formula  space group  system  method  result
paramontroseite VO₂  Pnma, no. 62  temperature: 600 K  r2SCAN+U  median speed (heat carriers along the best direction) 3.2 km/s; median lifetime (heat carriers along the best direction) 1.7 ps
Sr₂Bi₂O₂Se₃  C2/m, no. 12  temperature: 300 K  DFT-r2SCAN  median speed (heat carriers along the best direction) 1.3 km/s; median lifetime (heat carriers along the best direction) 3.8 ps
CaInAlS₄  Cmcm, no. 63  temperature: 600 K  DFT-r2SCAN  median speed (heat carriers along the best direction) 2.3 km/s; median lifetime (heat carriers along the best direction) 5.1 ps
Mn₂CrSe₆  C2/m, no. 12  temperature: 600 K  r2SCAN+rVV10  median speed (heat carriers along the best direction) 1.9 km/s; median lifetime (heat carriers along the best direction) 9.1 ps
TiSe₅  Cmcm, no. 63  temperature: 600 K  r2SCAN+rVV10  median speed (heat carriers along the best direction) 1.7 km/s; median lifetime (heat carriers along the best direction) 3.6 ps
spinel Cu2GeO4  I41/amd  at 300 K  DFT-r2SCAN  median speed (heat carriers along the best direction) 2.8 km/s; median lifetime (heat carriers along the best direction) 19 ps
TlCuPO₄  C2/c, no. 15  temperature: 300 K  DFT-r2SCAN  median speed (heat carriers along the worst direction) 1.1 km/s; median lifetime (heat carriers along the worst direction) 7.7 ps
WMo₃Te₂Se₂S₄  P3m1, no. 156  temperature: 600 K  r2SCAN+rVV10  median speed (heat carriers along the best direction) 2.4 km/s; median lifetime (heat carriers along the best direction) 18 ps
Yb₂O₂(CN₂)  P3̄m1, no. 164  temperature: 300 K  DFT-r2SCAN  median speed (heat carriers along the best direction) 2.0 km/s; median lifetime (heat carriers along the best direction) 10 ps
gamma-CuMoO₄  P1̄, no. 2  temperature: 300 K  DFT-r2SCAN  median speed (heat carriers along the best direction) 2.2 km/s; median lifetime (heat carriers along the best direction) 9.9 ps
AgRu(SO₄)₂  C2/m, no. 12  temperature: 300 K  DFT-r2SCAN  median speed (heat carriers along the best direction) 2.0 km/s
CsYCdTe₃  Cmcm, no. 63  temperature: 300 K  r2SCAN+rVV10  median speed (heat carriers along the worst direction) 0.73 km/s; median lifetime (heat carriers along the worst direction) 13 ps
CuZnP₂O₇  P1̄, no. 2  temperature: 600 K  DFT-r2SCAN  median speed (heat carriers along the best direction) 2.3 km/s; median lifetime (heat carriers along the best direction) 3.1 ps
MnSnSe₄  P2/m, no. 10  temperature: 300 K  r2SCAN+rVV10  median speed (heat carriers along the worst direction) 1.2 km/s; median lifetime (heat carriers along the worst direction) 53 ps
stibnite (Sb₂S₃)  -  temperature: 300 K  r2SCAN+rVV10  median speed (heat carriers along the worst direction) 1.4 km/s; median lifetime (heat carriers along the worst direction) 22 ps
Nd₂Ta₂O₇Cl₂  C2/m, no. 12  temperature: 300 K  DFT-r2SCAN  median speed (heat carriers along the best direction) 2.5 km/s; median lifetime (heat carriers along the best direction) 7.2 ps